Computed values

Within GGA-PBEsol, D022 niobium trialuminide (space group I4/mmm, No. 139) is found to have a volume of the unit cell of 125.0 Å³, a number of formula units Z of 2 and a volume per atom of 15.63 Å³.
Within HISS, orthorhombic Ca4MgTe5 (space group Immm, No. 71) is found to have a volume of the unit cell (20 atoms) of 625.4 Å³.
rhombohedral SrAuZnGa (space group R3m, No. 160) was studied in HSE, where its volume of the unit cell (hexagonal axes) equals 290.1 Å³ and its number of formula units Z equals 3.
Within r2SCAN+rVV10, rhombohedral Pb7SBr12 (space group R-3, No. 148) is found to have a volume of the unit cell (hexagonal axes, Z = 3) of 2150 Å³.
trigonal Rb3BrI2 (space group P-3m1, No. 164) was studied in GGA-PBEsol, where its volume of the unit cell equals 273.6 Å³ and its number of formula units Z equals 1.
Within r²SCAN, orthorhombic CsCuS (space group Cmcm, No. 63) is found to have a volume of the unit cell of 405.4 Å³, a number of formula units Z of 4 and a volume per atom of 33.78 Å³.
monoclinic Pd4GeSi3 (space group Pm, No. 6) was studied in GGA-PBEsol, where its volume of the unit cell equals 119.0 Å³, its number of formula units Z equals 1 and its volume per atom equals 14.88 Å³.
triclinic AgLiCdSiSe2S2 (space group P1, No. 1) was studied in r²SCAN, where its volume of the unit cell (Z = 1) equals 183.5 Å³.